K2UF6 in P-62m / PBEsol+SOC (remark: other calculations of this phase find no net moment) / magnetic moment 1.61 μB per formula unit
CuHgO$_2$ in P2$_1$/c, #14 / r²SCAN+U / total spin moment 0.00 μB per formula unit
Fe$_2$MnSn in I4mm, #107 / r²SCAN / net moment 0.00 μB/formula unit
FeThBr$_6$ in P-1, #2 / r²SCAN+U / magnetic moment per formula unit 0.00 μB
InAsS3 in Cmc21 / HSE06+D3 / total magnetic moment 0.00 μB per formula unit
Ca$_2$Zn$_7$ in R-3m, #166 / r²SCAN / net moment per formula unit 0.00 μB
Sr$_3$Cr$_2$O$_6$ in I4/mmm, #139 / r²SCAN+U / magnetic moment 0.00 μB per formula unit
NaNbO$_3$ in Pnma, #62 / r²SCAN / magnetic moment 0.00 μB per formula unit